- MnFeB8 (space group P2/m): PET-OMat-S (machine-learned potential) volume of the unit cell 71.99 Å³, number of atoms in the cell 10, volume per atom 7.199 Å³
- Mg2Pd3Cu (space group P4/mmm): DFT-r2SCAN volume of the conventional unit cell 88.50 Å³, number of formula units Z 1
- zinc-blende CdTe (space group F-43m): bond-order (force field) volume of the conventional unit cell (8 atoms) 272.7 Å³
- RuIrAgCu (space group P3m1): DFT-r2SCAN unit cell volume 56.93 Å³, number of atoms in the cell 4, volume per atom 14.23 Å³